At the DD-RSH-CAM level, zinc at an interstitial site (Zn_i) in ceria (CeO2) (space group Fm-3m, No. 225) (remark: further charges may be stable) shows a PL peak position for radiative hole capture by the +1 charge state of 2.43 eV and an emission linewidth at 300 K for hole capture by the +1 charge state of 0.60 eV.